Crystal & Space group & Theory & Unit cell volume (hexagonal axes, 21 atoms) [Å³] \\
\hline
rhombohedral barium oxide (Ba$_{4}$O$_{3}$) & R$\bar{3}$m & optB88-vdW & 543.7 \\